First-principles data

1. cubic Mo3Ir (Pm-3n, cubic): DFT-HSE06 volume of the conventional unit cell 120.7 Å³, number of formula units Z 2
2. Mg8RhCu2 (C2/m): DFT-r2SCAN unit-cell volume (22 atoms) 400.6 Å³
3. trigonal Li3LaAs2 (P-3m1, trigonal): DFT-r2SCAN unit cell volume 115.8 Å³, number of formula units Z 1
4. monoclinic RaCoPoO6 (C2, monoclinic): r²SCAN+U conventional cell volume 283.9 Å³, number of atoms in the cell 18
5. rhombohedral TiCo3 (R-3m, rhombohedral): SevenNet-l3i5 (machine-learned potential) volume of the conventional unit cell (hexagonal axes, Z = 9) 422.6 Å³
6. Na2Fe2OTe2 (I4/mmm): DFT-PBEsol volume of the conventional unit cell 270.7 Å³, number of formula units Z 2
7. Pd2NiSi6 (P-3m1): PET-OMat-S (machine-learned potential) (remark: doubtful: it relaxed to a cell whose proportions differ from the given one's by over 8%) unit-cell volume 137.9 Å³, number of formula units Z 1, volume per atom 15.32 Å³
8. monoclinic ordered CoGe0.5Si0.5 (P21, monoclinic): SevenNet-0 (machine-learned potential) volume of the conventional unit cell 93.25 Å³, number of atoms in the cell 8
9. zinc-blende LiCl: PBE+D3 unit cell volume (Z = 4) 160.4 Å³
10. C10H8Br2F2Sb2Pt (P-1): rVV10 cell volume 340.5 Å³, number of atoms in the cell 25
11. cubic Cs2KRhF6 (Fm-3m, cubic): DFT-HSE06 volume of the unit cell 763.2 Å³, number of atoms in the cell 40
12. hexagonal Be (P63/mmc, hexagonal): DFT-PBEsol unit-cell volume (2 atoms) 15.72 Å³
13. trigonal TiMo3S7Se (P3m1, trigonal): GFN1-xTB (tight binding) (remark: doubtful: it relaxed to a cell whose proportions differ from the given one's by over 8%) cell volume V (12 atoms) 216.7 Å³
14. orthorhombic LaCuGa (Imm2, orthorhombic): DFT-r2SCAN volume of the unit cell (12 atoms) 257.3 Å³
15. monoclinic HgSbO2F (P21/m, monoclinic): r²SCAN+rVV10 unit cell volume (Z = 2) 158.5 Å³, volume per atom 15.85 Å³
16. cubic Y3GaO (Pm-3m, cubic): DFT (LDA) unit cell volume 97.66 Å³, number of atoms in the cell 5
17. tetragonal ZnAlCrO4 (P4122, tetragonal): r²SCAN+U volume of the conventional unit cell (Z = 4) 276.1 Å³
18. Gd2AlGe2 (C2/c): DFT-r2SCAN unit cell volume 433.2 Å³, number of atoms in the cell 20
19. rhombohedral Ta7Pt6 (R-3m, rhombohedral): MACE-MPA-0 (machine-learned potential) unit cell volume (hexagonal axes) 654.7 Å³, number of atoms in the cell 39
20. monoclinic CuAl2Se3I (Cm, monoclinic): DFT-PBEsol unit cell volume (14 atoms) 345.4 Å³
21. rhombohedral Hf2Al2NbN5 (R-3m, rhombohedral): DFT-HSE06 cell volume (hexagonal axes, Z = 3) 304.5 Å³, volume per atom 10.15 Å³
22. tetragonal Ir4HgGa3 (P4/mmm, tetragonal): vdW-DF-cx unit cell volume 117.8 Å³, number of atoms in the cell 8, volume per atom 14.72 Å³
23. fluorite-type CoSi2 (Fm-3m, cubic): AM05 cell volume V (Z = 4) 149.8 Å³, volume per atom 12.48 Å³
24. rhombohedral In7N2P2Sb3 (R3m, rhombohedral): PET-OMat-S (machine-learned potential) cell volume (hexagonal axes, Z = 3) 1138 Å³, volume per atom 27.10 Å³
25. cubic Cs2LiInBr6 (Fm-3m, cubic): SevenNet-0 (machine-learned potential) cell volume V (Z = 4) 1366 Å³
26. monoclinic La6Au2O (P21/c, monoclinic): DFT-r2SCAN unit cell volume (18 atoms) 532.3 Å³
27. tetragonal Li2PbGeS4 (P-421m, tetragonal): DFT-PBEsol cell volume (16 atoms) 346.5 Å³, volume per atom 21.66 Å³
28. monoclinic Rh2P2SeS (P21, monoclinic): PET-OMAD-S+D3(BJ) (machine-learned potential) volume of the conventional unit cell 179.8 Å³, number of atoms in the cell 12
29. monoclinic In7AlN7As (Pm, monoclinic): PET-OMat-S (machine-learned potential) volume of the conventional unit cell 266.7 Å³, number of atoms in the cell 16, volume per atom 16.67 Å³
30. TiPtSi (P-62m): rev-vdW-DF2 unit cell volume (Z = 3) 134.5 Å³, volume per atom 14.94 Å³
31. BaAgO2 (P4/mmm): DFT-PBEsol cell volume 65.11 Å³, number of atoms in the cell 4
32. trigonal Ca3Al3Sn2NbO14 (P321, trigonal): DFT-PBEsol unit-cell volume 290.6 Å³, number of formula units Z 1